DFT results

With r2SCAN+rVV10, we obtain for the (0001) face of nevskite (bismuth monoselenide) (Se-terminated, with Bi, Se, Bi, Se and Bi beneath) a cleavage energy of 18.7 meV/Å² and a tensile surface stress averaged over directions of 0.2 N/m. With r2SCAN+rVV10, we obtain for the (010) face of orthorhombic PuTe₃ in Cmcm, #63 (terminated by 2 Te, with Pu beneath) a cleavage energy of 23.0 meV/Å² and a tensile surface stress averaged over directions of 0.0 N/m. With r2SCAN+rVV10, we obtain for the (100) face of triclinic PtB₂S₄O₁₆ in P-1, #2 (O-terminated, with SO₂ beneath) a cleavage energy of 14.6 meV/Å² and a tensile surface stress averaged over directions of 0.1 N/m. With r2SCAN+rVV10, we obtain for the (0001) surface of In3Te4 in R-3m (ending in Te over In) a cleavage energy of 17.9 meV/Å² and a tensile surface stress averaged over directions of 0.2 N/m.